DFT-PBEsol run on Ir2Mo5Nb (P-4m2, No. 115) finished: formation energy = -0.16 eV/atom
r2SCAN+rVV10 run on Sn2TeI2 (R-3m, No. 166) finished: mean electron effective mass = 0.29 m_e
r2SCAN+U shifted to the HSE06 gap run on VBaKF6 (P3m1, No. 156) finished: refractive index at long wavelengths = 1.54, electronic permittivity = 2.37, refractive index at 589 nm = 1.55, birefringence at long wavelengths = 0.023, birefringence at 589 nm = 0.024, Abbe number = 80
DFT-r2SCAN run on Zr4NbRu5 (P4/mmm) finished: shear modulus = 81.4 GPa, Young's modulus = 215 GPa, Poisson ratio = 0.32, density = 9.43 g/cm³, hydrostatic bulk modulus = 202 GPa, universal anisotropy index = 0.22